First-principles data

## monoclinic K3La2CeO6 in C2/m
r²SCAN+U shifted to the HSE06 gap results
computed onset energy in excess of the band gap E_g: 0.37 eV
direct absorption onset at α = 10 μm⁻¹: 6.07 eV
α_dir(589 nm): 0.00 per μm
photovoltaic efficiency limit of a 0.5 μm film from direct optical transitions: 4.6 %